First-principles data

A (001)-oriented surface of Nb3WMo2 [Imma] (20.3 Å thick film) was studied in r2SCAN, where its mean distance to the nearest neighbour equals 2.758 Å, its distance between the film's outermost nuclei equals 18.11 Å and its shortest distance between two atoms equals 2.721 Å.
Within HSE06, a (100)-oriented surface of TlIO4 (thallium periodate) [I41/a] (8.8 Å thick film) is found to have a mean distance to the nearest neighbour of 1.923 Å, a distance between the film's outermost nuclei of 8.397 Å and a shortest distance between two atoms of 1.748 Å.
Within r2SCAN, a (110)-oriented surface of Pd8Zn2Sb [C2/m] (11.6 Å thick film) is found to have a mean distance to the nearest neighbour of 2.587 Å, a distance between the film's outermost nuclei of 11.12 Å and a shortest distance between two atoms of 2.515 Å.
Within r2SCAN, ScAu2O4 [I41/a] (in the unit cell of ScCu2O4) is found to have a mean distance to the nearest neighbour of 2.022 Å and a mean distance from the Au site to its 4 nearest neighbours of 2.012 Å.
Within PBEsol, a (100)-oriented surface of Mg2LaSnGe [I4mm] (8.8 Å thick film) is found to have a mean distance to the nearest neighbour of 2.801 Å, a distance between the film's outermost nuclei of 7.379 Å and a shortest distance between two atoms of 2.639 Å.